DFT results

AlMn2Si (Immm, #71) by optB88-vdW (remark: another spin order may be lower) => magnetic moment per formula unit 3.85 μB
CuLa2BaS5 (I4/mcm, #140) by DFT (r2SCAN) => magnetic moment per formula unit 0.00 μB
CoFe (Cmmm) by WC => magnetic moment per formula unit 4.30 μB
CsYCoS3 (Cmcm) by r²SCAN+rVV10 => magnetic moment per formula unit 0.00 μB